formula; symmetry; functional; result
(001)-oriented tetragonal W2B surface; I4/mcm; RPBE; "RPBE-calculated oxygen adsorption energy ΔE_O* -1.71 eV; RPBE-calculated carbon adsorption energy ΔE_C* -0.15 eV; RPBE adsorption energy of C relative to that of O 1.56 eV"
(01-18)-oriented rhombohedral Ti3TaC2N2 surface; R-3m; RPBE; RPBE-calculated oxygen adsorption energy ΔE_O* -0.281 eV
(101)-oriented orthorhombic Mn2C surface; Pnnm; RPBE; RPBE-calculated oxygen adsorption energy ΔE_O* -0.08 eV
(001)-oriented monoclinic BaCuN surface; C2/c; RPBE; "RPBE-calculated oxygen adsorption energy ΔE_O* -0.69 eV; DFT-RPBE CO adsorption energy -1.95 eV; ΔE_O* − ΔE_CO* from RPBE 1.26 eV"